Calculated properties

Q: What does DFT (PBEsol) give for Ba2CuZnAl2 (P-6m2) (remark: doubtful)?
A: The c-axis electron-phonon resistivity at 300 K is 129.3 μΩ cm.

Task: estimate the r2SCAN+U result for lanthanum cerium aluminum oxide (LaCeAl2O6) (R32).
Answer: saturation magnetisation μ_0M_s 0.11 T

Task: estimate the r2SCAN+U and HSE06 result for MnInTeO6 (Pc) (remark: signs depend on the cell's orientation).
Answer: piezoelectric matrix element e31 (stress-charge form) -0.70 C/m², piezoelectric matrix element e32 (stress-charge form) -0.70 C/m², piezoelectric matrix element e33 (stress-charge form) 0.68 C/m² and piezoelectric matrix element e35 (stress-charge form) 0.10 C/m²

Q: What does r2SCAN meta-GGA give for YTaIr2Sb2 (Pmn21)?
A: The theoretical energy gap is 1.0 eV.

Q: What does r2SCAN meta-GGA give for intermetallic RhCuZn6 (Pmm2)?
A: The density of states at the Fermi energy is 0.27 per eV per atom.

Q: What does optB88-vdW give for intermetallic IrCuAl2 (Cmme)?
A: The theoretical energy gap is 0.0 eV.

Task: estimate the HSE06 hybrid DFT result for In5P4Sb (I-4m2) (-2% biaxial strain in the (001) plane).
Answer: theoretical energy gap 0.7 eV

Q: What does r2SCAN+U give for monoclinic cobalt metagermanate?
A: The ratio of bulk to shear moduli (K/G) is 2.28, the longitudinal wave speed cL is 6.32 km s⁻¹, the transverse wave speed cT is 3.33 km s⁻¹, the mean sound velocity vm is 3.72 km s⁻¹, the Debye temperature θD is 496 K and the amorphous limit of the lattice thermal conductivity is 1.5 W m-1 K-1.

Q: What does r2SCAN meta-GGA give for Ca4AsP2 (I-42d)?
A: The theoretical energy gap is 0.0 eV.

Task: estimate the r2SCAN+U result for MgGaTiO4 (P4122).
Answer: magnetic moment 0.0 μB per atom

Task: estimate the r2SCAN meta-GGA result for MgWPt6 (P4/mmm).
Answer: resistivity × MFP, worst axis 38.2 ×10⁻¹⁶ Ω m²

Task: estimate the r2SCAN+rVV10 result for Ba3Sc2F12 (P4/mbm).
Answer: volume 14 Å3/atom

Task: estimate the r2SCAN and r2SCAN+rVV10 result for BaInAsO (Pmc21).
Answer: ε(0) 11

Q: What does HSE06 hybrid DFT give for molybdenum iron indium nitride (MoFe2InN) (P4/mmm) (remark: doubtful)?
A: The theoretical energy gap is 0.0 eV.

Task: estimate the r2SCAN+rVV10 result for C5H8BrIN2OS (P-1).
Answer: stiffness coefficient c45 -1.0 GPa, stiffness coefficient c46 0.2 GPa and stiffness coefficient c56 2.7 GPa

Task: estimate the r2SCAN with HSE06 band edges result for substitutional La on the Ca site in calcium bismuth vanadium oxide (Ca2BiVO6) (Cmc21).
Answer: number of singly occupied orbitals in the +1 charge state 0.00 and number of singly occupied orbitals in the 0 charge state 1